Simulation summary

At the r2SCAN level, Sc2SrTe4 in No. 62 shows a unit cell volume of 872.5 Å³, a number of atoms in the cell of 28 and a volume per atom of 31.16 Å³.
According to LAK, rocksalt rubidium chloride has a unit cell volume of 280.5 Å³, a number of atoms in the cell of 8 and a volume per atom of 35.06 Å³.
According to PBE, Be2CaGeSi in No. 129 has a unit cell volume (10 atoms) of 153.0 Å³.
At the N12 level, Hf3Nb5Ru4 in I4/mmm shows a unit cell volume of 406.5 Å³ and a number of formula units Z of 2.
According to r2SCAN, YSc2Te3 in P63/mmc has a unit cell volume (Z = 2) of 321.2 Å³.
At the r2SCAN+rVV10 level, Pt6MoNb in No. 123 shows a unit cell volume of 122.1 Å³ and a number of atoms in the cell of 8.
At the r2SCAN level, Mo2Ni3Ga8 in I-43d shows a unit cell volume (104 atoms) of 1620 Å³ and a volume per atom of 15.58 Å³.
At the MACE-MPA-0 (machine-learned potential) level, MnYCsBr6 in No. 149 shows a unit cell volume of 378.9 Å³ and a number of formula units Z of 1.
According to r2SCAN, NpMoO6H2 in No. 2 has a unit cell volume (10 atoms) of 112.0 Å³.
At the r2SCAN level, Lu4B2O15C3 in No. 15 shows a unit cell volume (96 atoms) of 1164 Å³ and a volume per atom of 12.13 Å³.
At the r2SCAN level, ordered Cs1.5Rb0.5Te3 in No. 6 shows a unit cell volume (10 atoms) of 450.1 Å³.
At the r2SCAN level, SnGe5O12 in P-31m shows a unit cell volume (Z = 1) of 173.0 Å³.
According to PBEsol, Pd4CaO8 in No. 166 has a unit cell volume (hexagonal axes, 39 atoms) of 542.5 Å³.
At the r2SCAN level, MgSi2O5 in Cmcm shows a unit cell volume of 303.4 Å³, a number of formula units Z of 4 and a volume per atom of 9.482 Å³.
At the r2SCAN level, Ga5Pd3Sc2 in No. 36 shows a unit cell volume of 669.6 Å³, a number of formula units Z of 4 and a volume per atom of 16.74 Å³.
At the MACE-MPA-0 (machine-learned potential) level, SbFeNi2O6 in No. 146 shows a unit cell volume (hexagonal axes) of 322.4 Å³, a number of formula units Z of 3 and a volume per atom of 10.75 Å³.